{"formula": "Sr₂LaGaO₅", "sg": "Fmmm", "case": "Zr atom occupying a La lattice site, growth conditions giving the lowest defect formation energy", "xc": "r2SCAN with HSE06 band edges", "formation energy with Fermi level in mid gap [eV]": 0.94}
{"formula": "BaLaNi2Sb2", "sg": "P-3m1", "xc": "r2SCAN", "remark": "without LO-TO splitting", "top optical phonon [cm⁻¹]": 212}
{"formula": "RbK₂PdF₅", "sg": "P4/mbm", "xc": "r2SCAN shifted to the HSE06 gap", "refractive index at long wavelengths": 1.52, "electronic permittivity": 2.30, "refractive index at 589 nm": 1.53, "birefringence at long wavelengths": 0.024, "birefringence at 589 nm": 0.026, "Abbe number": 60}
{"formula": "MgO", "sg": "Fm-3m", "case": "+3% shear strain between [001] and [110]", "xc": "r2SCAN", "computed smallest direct gap [eV]": 5.560, "experiment": "unstrained MgO (magnesia, Fm-3m): band gap 7.8 eV"}